Calculated properties

- monoclinic SnCrLaCaO6 [Pc]: r2SCAN+U and HSE06 (remark: signs depend on the cell's orientation) piezoelectric strain coefficient (d31) 0.2 pC/N, piezoelectric strain coefficient (d32) -0.1 pC/N, piezoelectric strain coefficient (d33) 0.0 pC/N, piezoelectric strain coefficient (d35) 1.3 pC/N
- CaCu [Cmcm]: DFT-r2SCAN states at the Fermi level 0.53 per eV per atom
- brownmillerite-type C2A: DFT-r2SCAN field gradient Vzz (Ca) 2.27 ×10²¹ V/m², field gradient's asymmetry (Ca) 0.19, quadrupole coupling size (Ca) 2.24 MHz, highest NQR line (Ca) 0.477 MHz
- orthorhombic Co5Ta [Cmmm]: PBEsol+DMFT largest lasting moment of a d shell in the paramagnet 0.553 μB, largest instantaneous moment of a d shell 1.540 μB
- Ba2Sr4As3O2 [I4/mmm]: r2SCAN+rVV10 states at the Fermi level 0.48 per eV per atom
- cubic Laves phase Rh2La: DFT-r2SCAN (remark: metallic, and in good metals electrons carry most of the heat) electronic thermal conductivity by Wiedemann Franz at 300 K 26 W/(m K), bulk over shear modulus 3.23, longitudinal sound speed 4.49 km/s, transverse sound speed 2.10 km/s, mean sound speed 2.37 km/s, Debye temperature 266 K, minimum lattice thermal conductivity 0.69 W/(m K)
- tetragonal Pd2BaSbP [I4/mmm]: DFT-r2SCAN mean Bader basin volume (Ba) 24.8 Å³, mean Bader basin volume (Pd) 20.5 Å³, mean Bader basin volume (Sb) 26.2 Å³, mean Bader basin volume (P) 19.1 Å³
- rhombohedral Ga2Mg3S6 [R3]: DFT-r2SCAN energy above hull 54 meV/atom, cohesive energy 3.84 eV/atom, density 2.64 g/cm³
- rhombohedral GaCo3Ti2 [R-3m], in the Sc2Co3Ga lattice: DFT-r2SCAN mean distance to the nearest neighbour 2.523 Å, mean distance from the Ti site to its 16 nearest neighbours 2.908 Å
- CoNi3GeSi3 [R3], +1.5% biaxial strain in the (0001) plane: r2SCAN+rVV10 calculated band gap 0.00 eV
- monoclinic Y2C2Se [C2/c]: DFT-r2SCAN permittivity at 633 nm (ε1) 2.0, permittivity at 633 nm (ε2) 3.9
- niter (nitrate of potash): r2SCAN0 energy of formation -1.01 eV/atom; vs observed: formation enthalpy = -493 kJ/mol (298 K)